{"formula": "CaNiZnAl2", "sg": "I4mm, no. 107", "xc": "HSE06", "elastic tensor component C33 [GPa]": 94.51, "elastic tensor component C44 [GPa]": 34.33, "Poisson's ratio (Hill)": 0.346, "longitudinal sound velocity v_l (polycrystalline) [km/s]": 5.080, "aggregate shear-wave velocity V_S [km/s]": 2.462, "Θ_D (elastic) [K]": 312.7}
{"formula": "meyerhofferite (CaB3O3(OH)5·H2O)", "experimental value": "density = 2.12 g/cm³ (meyerhofferite)", "xc": "r2SCAN+rVV10", "G-modulus [GPa]": 23.7, "Young's modulus [GPa]": 59.6, "Poisson ratio": 0.26, "mass per unit volume [g/cm^3]": 2.22, "bulk modulus −V(∂P/∂V) [GPa]": 38.5, "universal elastic anisotropy (A_U)": 1.1}
{"formula": "Ni(UO2)2(AsO4)2·12H2O", "sg": "P-1, no. 2", "xc": "r2SCAN+U+rVV10", "number of electrons in occupied 2p states per O atom": 4.9, "centre of gravity of the occupied O 2p states with respect to the top of the valence band [eV]": -3.13}
{"formula": "Ba2Ta3WO12", "sg": "R-3m", "xc": "r2SCAN+U shifted to the HSE06 gap", "n_∞": 2.14, "ε_∞": 4.60, "refractive index at 589 nm": 2.28, "optical birefringence (λ → ∞)": 0.021, "birefringence at 589 nm": 0.066, "direct absorption onset at α = 1 μm⁻¹ [eV]": 2.14}
{"formula": "cubic AgIn5S8", "xc": "r2SCAN shifted to the HSE06 gap", "direct optical absorption coefficient α at λ = 589 nm [per μm]": 0.82, "η_max of an ideal 0.5 μm thick solar cell (direct transitions only) [%]": 16.4}
{"formula": "ScV2", "sg": "P6/mmm, no. 191", "xc": "LDA", "atomic volume [Å^3/atom]": 15.3}
{"formula": "ScPd2Sb", "sg": "P6_3/mmc, no. 194", "xc": "PBEsol+SOC", "atomic volume [Å^3/atom]": 18.2}
{"formula": "WS1.273Te0.727", "sg": "R3m, no. 160", "case": "random solid solution", "xc": "HSE06", "bandgap calculated with spin–orbit coupling (SOC) [eV]": 1.46, "calculated smallest direct gap [eV]": 1.93, "calculated bandgap bowing coefficient b [eV]": -0.19}